DFT results

Cs3NaPu2I9 (space group C2/m) | r²SCAN+U | E_hull 0.0 meV atom⁻¹ | density of states at the Fermi level 0.56 per eV per atom | unrenormalized Sommerfeld coefficient γ_0 19.8 mJ/(mol K²) | density 4.62 g/cm3 | density of states at the Fermi level with spin-orbit coupling 0.58 per eV per atom
Hf3Co2Ni3 (space group P-62m) | DFT-r2SCAN | E_hull 175 meV atom⁻¹ | cohesive energy E_c 5.59 eV atom⁻¹ | density of states at the Fermi level 0.63 per eV per atom | unrenormalized Sommerfeld coefficient γ_0 11.92 mJ/(mol K²) | density 11.95 g/cm3 | ΔE_f with SOC -0.290 eV atom⁻¹